We ran HSE06 on C<sub>2</sub>H<sub>10</sub>Br<sub>2</sub>N<sub>4</sub>OS<sub>2</sub> (P2/c) and found that its computed bandgap is 4.46 eV.

We ran PET-OMAD-S (machine-learned potential) on the (001) surface of Li2AuSn2 (I41/amd) (9.8 Å film) and found that its E<sub>surf</sub> is 0.89 J/m^2.

We ran r²SCAN on BaY2F8 (C2/m) and found that its B<sub>0</sub> is 89 GPa.

We ran LAK on substitutional C on the O site in β-lead dioxide (P4<sub>2</sub>/mnm) (substitution level 1/16) and found that its computed HOMO-LUMO gap is 0.000 eV.

When LiAlSi<sub>4</sub>O<sub>10</sub> petalite is calculated with HSE06, the computed bandgap is 7.25 eV.

When a vacant Sn site next to H at an interstitial site in rutile tin dioxide is calculated with HSE06 (remark: v_Sn–H_i(+1) can rearrange into a lower defect; the host may rearrange around v_Sn–H_i(+1); v_Sn–H_i can rearrange into a lower defect; v_Sn(0) can rearrange into a lower defect; the host may rearrange around v_Sn(0); v_Sn can rearrange into a lower defect), the pair binding energy for Fermi energy at the valence band edge (positive = bound) is 1.76 eV.

We ran r²SCAN on Ba<sub>4</sub>AgSb<sub>3</sub>O<sub>12</sub> (Im-3m) (at a temperature of 300 K) and found that its size of cubic forces relative to harmonic forces in per cent for classical thermal motion is 18, its percentage contribution of four-phonon processes to the scattering of heat-carrying phonons is 22 and its coherence contribution to lattice thermal conductivity in percent is 36.

When Rb<sub>3</sub>NaTi<sub>2</sub>Cl<sub>9</sub> (Cm) is calculated with r2SCAN+U+rVV10, the J<sub>s</sub> is 0.089 T.

When Rb<sub>3</sub>CoRh<sub>2</sub>S<sub>6</sub> (C2/m) is calculated with r²SCAN, the E above hull is 34 meV/atom, the crystal binding energy relative to isolated atoms is 3.82 eV/atom and the volumetric mass density is 4.81 g/cc.

We ran r²SCAN on ScHfZnAl (P4mm) and found that its bare Drude plasma energy is 2.56 eV, its unscreened plasma energy (minimum over polarisation directions) is 2.00 eV, its lowest plasmon frequency is 15.29 eV, its solar absorptance of an opaque sample is 44 %, its daylight transmittance of a 10 nm film is 19 % and its hyperbolic spectral bandwidth Δ(ħω) is 0.00 eV.

We ran r²SCAN on NbV<sub>4</sub>W<sub>3</sub> (Pmmm) and found that its elastic tensor component C<sub>44</sub> is 79.8 GPa, its elastic tensor component C<sub>55</sub> is 28.8 GPa and its elastic tensor component C<sub>66</sub> is 22.2 GPa.

We ran GGA-PBEsol on SrPd<sub>2</sub>Bi (Pna2<sub>1</sub>) and found that its enthalpy of formation is -0.64 eV/atom.

We ran r²SCAN on MnN (F-43m) and found that its enthalpy of formation is -0.44 eV/atom.

We ran HSE06 on GdBN2 (R-3c) and found that its computed smallest valence-to-conduction band separation at the same k-point is 3.41 eV.

We ran r2SCAN+rVV10 on CsSmSiS<sub>4</sub> (P2<sub>1</sub>2<sub>1</sub>2<sub>1</sub>) and found that its Cs-site V<sub>zz</sub> is 6.68 ×10²¹ V/m², its cesium electric field gradient (EFG) asymmetry parameter is 0.29, its abs(C<sub>Q</sub>) for Cs is 0.554 MHz, its highest Cs NQR frequency is 0.118 MHz, its Si-site V<sub>zz</sub> is -1.21 ×10²¹ V/m² and its silicon electric field gradient (EFG) asymmetry parameter is 0.42.

When BaPd (Cmcm) is calculated with r²SCAN, the Ba 5d projected DOS at the Fermi level (states/eV per Ba atom) is 0.13 and the Pd 4d projected DOS at the Fermi level (states/eV per Pd atom) is 0.050.

When Rb<sub>5</sub>Li<sub>6</sub>B<sub>11</sub>O<sub>22</sub> (C2) is calculated with rVV10, the computed smallest valence-to-conduction band separation at the same k-point is 4.23 eV.

When C26H14F4I2N6 (P-1) is calculated with r2SCAN+rVV10, the I 5p electron count per atom (filled states) is 4.8, the centre of gravity of the occupied I 5p states with respect to the top of the valence band is -1.82 eV, the F 2p electron count per atom (filled states) is 5.2 and the centre of gravity of the occupied F 2p states with respect to the top of the valence band is -6.50 eV.

When Ba<sub>2</sub>ZrPbO<sub>6</sub> (Fm-3m) (-0.5% strain applied along the [111] axis) is calculated with PBEsol0, the computed E<sub>g</sub>^dir is 4.620 eV.

We ran MACE-MPA-0 (machine-learned potential) on diplatinum silicide (Pt<sub>2</sub>Si) (Fm-3m) and found that its lowest ω<sub>opt</sub>(Γ) (< 0 if imaginary) is 150.8 cm⁻¹.

We ran r2SCAN+U+rVV10 on InVSbF<sub>6</sub> (P3) and found that its E above hull is 248 meV/atom, its volumetric mass density is 4.59 g/cc and its ΔH<sub>f</sub> (incl. SOC) is -2.415 eV/atom.

When Y<sub>3</sub>Cu<sub>3</sub>Ga (C2/m) is calculated with r²SCAN, the average Bader volume per Y atom is 17.6 Å3, the average Bader volume per Cu atom is 23.5 Å3 and the average Bader volume per Ga atom is 21.3 Å3.

We ran r²SCAN on CrFe3B2 (Fmm2) and found that its mean combined spin moment of each Cr atom and the polarization it induces is 0.55 μ_B.

We ran r²SCAN on YTa<sub>3</sub>O<sub>9</sub> (P2<sub>1</sub>/m) and found that its enthalpy of formation is -3.31 eV/atom.

We ran r²SCAN on La<sub>4</sub>IrSn (P2<sub>1</sub>/m) and found that its Fermi-level density of states is 0.72 per eV per atom.

We ran r²SCAN on VCr<sub>2</sub>Ir<sub>5</sub> (Immm) and found that its elastic tensor component C<sub>44</sub> is 241 GPa, its elastic tensor component C<sub>55</sub> is 240 GPa and its elastic tensor component C<sub>66</sub> is 132 GPa.

When Sc<sub>2</sub>CS (R-3m) is calculated with r²SCAN, the plasma frequency is 0.69 eV, the RMS Fermi velocity is 3.19 ×10⁵ m/s, the ρ·λ is 337 ×10⁻¹⁶ Ω m², the min. plasma freq. is 0.65 eV, the maximum plasma energy ħω_p is 0.72 eV and the ρλ product along the best axis is 321 ×10⁻¹⁶ Ω m².

When La<sub>3</sub>Ga<sub>3</sub>Al<sub>8</sub> (Immm) is calculated with r²SCAN, the ε<sub>1</sub> at 633 nm is -7.2 and the imaginary permittivity ε″ at 633 nm is 29.

When GaAsO<sub>3</sub> (Pcca) is calculated with r2SCAN+SOC, the energy separation of the spin-split valence bands is 0.00 meV, the spin-splitting coefficient α<sub>VB</sub> is 0.00 eV Å, the spin splitting of the conduction band is 0.00 meV and the CB spin-splitting coefficient α is 0.00 eV Å.

We ran HSE06 on the inner-shell 2p3/2 electrons of Si atoms in beta-silicon nitride and found that its binding energy relative to the valence band maximum is 99.75 eV.

We ran r²SCAN on HfTi<sub>4</sub>Al (Cmmm) and found that its net magnetization is 0.00 μB/atom.

When Ga2GeSe (I-42d) (at 8 GPa) is calculated with GGA-PBEsol, the V/N is 21.2 A^3/atom.